We ran PBEsol+DMFT on NiCo10Fe (space group Pmm2) (at 15 gigapascals) and found that its Sommerfeld coefficient is 136.7 mJ/(mol K²). When IrNiBaAs2 (space group F222) is calculated with PBEsol+DMFT, the Sommerfeld coefficient is 9.915 mJ/(mol K²). When CuCo4Se8 (space group F-43m) is calculated with PBEsol+DMFT, the Sommerfeld coefficient is 24.89 mJ/(mol K²). When Zr4MoN4 (space group I4/m) is calculated with PBEsol+DMFT, the Sommerfeld coefficient is 5.994 mJ/(mol K²). We ran PBEsol+DMFT on Al5Cu4Mn (space group P4/mmm) and found that its Sommerfeld coefficient is 27.82 mJ/(mol K²). When Pb2Ru (space group I4/mcm) (at 4.5 gigapascals) is calculated with PBEsol+DMFT, the Sommerfeld coefficient is 6.597 mJ/(mol K²). When the (001) face of Sc2Ti2CBi2 (space group I4/mmm) (22.3 Å thin film) is calculated with PBEsol+DMFT, the Sommerfeld coefficient is 11.403 mJ/(mol K²). We ran PBEsol+DMFT on La2Ni4Sb2CN (space group C2/m) and found that its Sommerfeld coefficient is 20.95 mJ/(mol K²). We ran PBEsol+DMFT on Zn2PdNi2Ca (space group P-3m1) and found that its Sommerfeld coefficient is 6.276 mJ/(mol K²). We ran PBEsol+DMFT on MnGa12 (space group Im-3) and found that its Sommerfeld coefficient is 14.53 mJ/(mol K²). We ran PBEsol+DMFT on Ni5Ag4 (space group I4/mmm) and found that its Sommerfeld coefficient is 88.299 mJ/(mol K²). We ran PBEsol+DMFT on MoTa3 (space group P4/nmm) and found that its Sommerfeld coefficient is 11.376 mJ/(mol K²). We ran PBEsol+DMFT on TiTaSi2P2 (space group P4mm) and found that its Sommerfeld coefficient is 3.642 mJ/(mol K²). When Zn5NiTi2 (space group I4/mmm) (-1% (110) biaxial strain) is calculated with PBEsol+DMFT, the Sommerfeld coefficient is 19.256 mJ/(mol K²). When ordered TiSb0.5P0.5 (space group P63/mmc) is calculated with PBEsol+DMFT, the Sommerfeld coefficient is 2.176 mJ/(mol K²). We ran PBEsol+DMFT on Cr3Si-type AlMo3 and found that its Sommerfeld coefficient is 4.456 mJ/(mol K²).